DFT results

Ca6N2Te3 (R-3c) by r²SCAN+rVV10 => volume of the unit cell (hexagonal axes) 1622 Å³, number of atoms in the cell 66, volume per atom 24.57 Å³
ordered Zr0.4Hf0.6N (I4/mmm) by PET-OMat-S (machine-learned potential) => unit-cell volume 236.9 Å³, number of atoms in the cell 20
Cs2RbAlF6 (Fm-3m) by vdW-DF-cx => cell volume V (Z = 4) 729.5 Å³, volume per atom 18.24 Å³
Pb2OFCl (Cmme) by PBE => unit cell volume 440.7 Å³, number of atoms in the cell 20, volume per atom 22.04 Å³